Simulation summary

Formula, Space group, Case, observed, Method, Result
AlPtSc, #189, -, -, "r2SCAN, harmonic", ratio of the lowest phonon gap's upper edge to its lower (1 if there is no gap) by r2SCAN 1.1; zero-point energy by r2SCAN 34.2 meV per atom; vibrational entropy at 298 K by r2SCAN 96.6 J/(mol K)
Ba2GaSbO6, Fm-3m, element: Sb, -, "r2SCAN, harmonic", ratio of the lowest phonon gap's upper edge to its lower (1 if there is no gap) by r2SCAN 1.12; zero-point energy by r2SCAN 56.0 meV per atom; vibrational entropy at 298 K by r2SCAN 223 J/(mol K); mean frequency of Sb's vibrations by r2SCAN 242 cm⁻¹; mean force constant of Sb by r2SCAN 532 N/m; root-mean-square displacement of Sb along one axis at 0 K by r2SCAN 0.0272 Å
AlBr3Cl4Te, #198, -, -, "r2SCAN+D4, harmonic", ratio of the lowest phonon gap's upper edge to its lower (1 if there is no gap) by r2SCAN 1.14; zero-point energy by r2SCAN 29.1 meV per atom; vibrational entropy at 298 K by r2SCAN 391.5 J/(mol K)
1T-TiTe2, P-3m1, -, -, "r2SCAN+D4, harmonic", ratio of the lowest phonon gap's upper edge to its lower (1 if there is no gap) by r2SCAN 1; zero-point energy by r2SCAN 24.4 meV per atom; vibrational entropy at 298 K by r2SCAN 117.6 J/(mol K); harmonic heat capacity at 298 K by r2SCAN 72.0 J/(mol K)
Ru2Si2Sr, #139, -, -, "r2SCAN, harmonic", ratio of the lowest phonon gap's upper edge to its lower (1 if there is no gap) by r2SCAN 1.26; zero-point energy by r2SCAN 43.1 meV per atom; vibrational entropy at 298 K by r2SCAN 135.5 J/(mol K); harmonic heat capacity at 298 K by r2SCAN 110.5 J/(mol K)
Al(OH)F2·H2O, #36, -, -, "r2SCAN+rVV10, harmonic", ratio of the lowest phonon gap's upper edge to its lower (1 if there is no gap) by r2SCAN 1.09; zero-point energy by r2SCAN 163.7 meV per atom; vibrational entropy at 298 K by r2SCAN 87.2 J/(mol K)
Li2O2, #189, -, Li2O2 (P63/mmc): standard entropy = 56.48 J/(mol K) (298 K), "r2SCAN, harmonic", ratio of the lowest phonon gap's upper edge to its lower (1 if there is no gap) by r2SCAN 1.26; zero-point energy by r2SCAN 74.3 meV per atom; vibrational entropy at 298 K by r2SCAN 60.0 J/(mol K)
MgZr3P4, Pm-3m, at: R, -, "r2SCAN, harmonic", ratio of the lowest phonon gap's upper edge to its lower (1 if there is no gap) by r2SCAN 1; zero-point energy by r2SCAN 41.4 meV per atom; vibrational entropy at 298 K by r2SCAN 218.4 J/(mol K); lowest phonon at R (negative if imaginary) by r2SCAN 85 cm⁻¹
AuLiTe, #216, element: Te, -, "r2SCAN+rVV10, harmonic", ratio of the lowest phonon gap's upper edge to its lower (1 if there is no gap) by r2SCAN 1.22; zero-point energy by r2SCAN 25.9 meV per atom; vibrational entropy at 298 K by r2SCAN 123.9 J/(mol K); mean frequency of Te's vibrations by r2SCAN 115 cm⁻¹; mean force constant of Te by r2SCAN 109 N/m; root-mean-square displacement of Te along one axis at 0 K by r2SCAN 0.0381 Å
Cl4Zr, #12, -, Cl4Zr (P2/c): standard entropy = 43.4 cal/(mol K) (298 K), "r2SCAN+D4, harmonic", ratio of the lowest phonon gap's upper edge to its lower (1 if there is no gap) by r2SCAN 1.14; zero-point energy by r2SCAN 34.5 meV per atom; vibrational entropy at 298 K by r2SCAN 166.5 J/(mol K)
B2Ba2MgO6, #166, -, -, "r2SCAN, harmonic", ratio of the lowest phonon gap's upper edge to its lower (1 if there is no gap) by r2SCAN 1.33; zero-point energy by r2SCAN 85.2 meV per atom; vibrational entropy at 298 K by r2SCAN 213 J/(mol K); harmonic heat capacity at 298 K by r2SCAN 188 J/(mol K)
half-Heusler CoHfSb, -, element: Sb, -, "r2SCAN, harmonic", ratio of the lowest phonon gap's upper edge to its lower (1 if there is no gap) by r2SCAN 1.04; zero-point energy by r2SCAN 32.3 meV per atom; vibrational entropy at 298 K by r2SCAN 95.7 J/(mol K); mean frequency of Sb's vibrations by r2SCAN 163 cm⁻¹; mean force constant of Sb by r2SCAN 206 N/m; root-mean-square displacement of Sb along one axis at 0 K by r2SCAN 0.0309 Å
CrF4Li, #65, -, -, "harmonic phonons (r2SCAN, with PBE+U's Born charges)", ratio of the lowest phonon gap's upper edge to its lower (1 if there is no gap) by r2SCAN 1; zero-point energy by r2SCAN 61.5 meV per atom; vibrational entropy at 298 K by r2SCAN 116.4 J/(mol K); harmonic heat capacity at 298 K by r2SCAN 118.8 J/(mol K)
BaHgSbH, P3m1, element: Ba, -, "r2SCAN, harmonic", ratio of the lowest phonon gap's upper edge to its lower (1 if there is no gap) by r2SCAN 1.15; zero-point energy by r2SCAN 47.8 meV per atom; vibrational entropy at 298 K by r2SCAN 156.8 J/(mol K); mean frequency of Ba's vibrations by r2SCAN 76 cm⁻¹; mean force constant of Ba by r2SCAN 53 N/m; root-mean-square displacement of Ba along one axis at 0 K by r2SCAN 0.0429 Å
Br2Pd, #12, -, "Br2Pd (P21/c): standard entropy = 125 J/(mol K) (298 K, transpiration)", "r2SCAN+rVV10, harmonic", ratio of the lowest phonon gap's upper edge to its lower (1 if there is no gap) by r2SCAN 1.19; zero-point energy by r2SCAN 24.8 meV per atom; vibrational entropy at 298 K by r2SCAN 125.4 J/(mol K)
AsGeNaO5, #15, -, -, "r2SCAN, harmonic", ratio of the lowest phonon gap's upper edge to its lower (1 if there is no gap) by r2SCAN 1.06; zero-point energy by r2SCAN 76.3 meV per atom; vibrational entropy at 298 K by r2SCAN 133.6 J/(mol K)
BeCoNiSi, #216, -, -, "r2SCAN, harmonic", ratio of the lowest phonon gap's upper edge to its lower (1 if there is no gap) by r2SCAN 1.33; zero-point energy by r2SCAN 56.9 meV per atom; vibrational entropy at 298 K by r2SCAN 78.0 J/(mol K)
CsIr2Si2, #139, -, -, "r2SCAN, harmonic", ratio of the lowest phonon gap's upper edge to its lower (1 if there is no gap) by r2SCAN 1.63; zero-point energy by r2SCAN 36.8 meV per atom; vibrational entropy at 298 K by r2SCAN 173.5 J/(mol K)
Cu2NaO4Y, #123, -, -, "r2SCAN, harmonic", ratio of the lowest phonon gap's upper edge to its lower (1 if there is no gap) by r2SCAN 1; zero-point energy by r2SCAN 54.7 meV per atom; vibrational entropy at 298 K by r2SCAN 178.4 J/(mol K)
Nd2O7Pb2 pyrochlore, -, element: Nd, -, "r2SCAN, harmonic", ratio of the lowest phonon gap's upper edge to its lower (1 if there is no gap) by r2SCAN 1.03; zero-point energy by r2SCAN 54.3 meV per atom; vibrational entropy at 298 K by r2SCAN 262 J/(mol K); mean frequency of Nd's vibrations by r2SCAN 127 cm⁻¹; mean force constant of Nd by r2SCAN 169 N/m; root-mean-square displacement of Nd along one axis at 0 K by r2SCAN 0.0331 Å
Co3Pa3Sb4, #220, element: Sb, -, "r2SCAN+rVV10, harmonic", ratio of the lowest phonon gap's upper edge to its lower (1 if there is no gap) by r2SCAN 1.11; zero-point energy by r2SCAN 26.8 meV per atom; vibrational entropy at 298 K by r2SCAN 366 J/(mol K); mean frequency of Sb's vibrations by r2SCAN 150 cm⁻¹; mean force constant of Sb by r2SCAN 175 N/m; root-mean-square displacement of Sb along one axis at 0 K by r2SCAN 0.0326 Å
NaPZn, #187, element: Na, -, "r2SCAN, harmonic", ratio of the lowest phonon gap's upper edge to its lower (1 if there is no gap) by r2SCAN 1.48; zero-point energy by r2SCAN 33.0 meV per atom; vibrational entropy at 298 K by r2SCAN 102.0 J/(mol K); harmonic heat capacity at 298 K by r2SCAN 69.3 J/(mol K); mean frequency of Na's vibrations by r2SCAN 128 cm⁻¹; root-mean-square displacement of Na along one axis at 298 K by r2SCAN 0.159 Å
PdSe4SnTl2, #140, element: Tl, -, "r2SCAN+rVV10, harmonic", ratio of the lowest phonon gap's upper edge to its lower (1 if there is no gap) by r2SCAN 1.21; zero-point energy by r2SCAN 20.7 meV per atom; vibrational entropy at 298 K by r2SCAN 377.6 J/(mol K); mean frequency of Tl's vibrations by r2SCAN 40 cm⁻¹; mean force constant of Tl by r2SCAN 24 N/m; root-mean-square displacement of Tl along one axis at 0 K by r2SCAN 0.0492 Å
KP2PdRb, #63, element: Rb, -, "r2SCAN, harmonic", ratio of the lowest phonon gap's upper edge to its lower (1 if there is no gap) by r2SCAN 1.22; zero-point energy by r2SCAN 29.1 meV per atom; vibrational entropy at 298 K by r2SCAN 195.5 J/(mol K); mean frequency of Rb's vibrations by r2SCAN 62 cm⁻¹; mean force constant of Rb by r2SCAN 21 N/m; root-mean-square displacement of Rb along one axis at 0 K by r2SCAN 0.0597 Å